{"compound": "orthorhombic Ca₁₄CuCdO₁₆", "space_group": "Pmmm, #47", "method": "r2SCAN+U", "shear modulus [GPa]": 76, "Young's modulus [GPa]": 188}
{"compound": "YCoNi4", "space_group": "F-43m", "method": "r2SCAN", "shear modulus [GPa]": 67, "Young's modulus [GPa]": 175}
{"compound": "triclinic Mn₃(P₂O₇)₂", "space_group": "P-1, #2", "method": "r2SCAN+U", "shear modulus [GPa]": 23.9, "Young's modulus [GPa]": 58.5, "Poisson ratio": 0.22, "density [g/cm³]": 3.10, "hydrostatic bulk modulus [GPa]": 13.7, "universal anisotropy index": 15}
{"compound": "triclinic SrCo₂(AsO₄)₂", "space_group": "P-1, #2", "method": "r2SCAN+U", "shear modulus [GPa]": 35.5, "Young's modulus [GPa]": 91.7, "Poisson ratio": 0.29, "density [g/cm³]": 4.81, "hydrostatic bulk modulus [GPa]": 66.2, "universal anisotropy index": 1.1}